DFT results

tetragonal La$_2$MoO$_5$ (No. 87)
functional: r2SCAN+U
energy above hull (E$_{hull}$): 97 meV per atom
crystal density: 6.18 g cm⁻³

cubic MgO(100)/rhombohedral Sr$_2$NI(0001) interface
functional: r2SCAN+rVV10 with HSE06 band edges
VBO (MgO relative to Sr$_2$NI): -0.0587 eV
CBO (MgO relative to Sr$_2$NI): 3.83 eV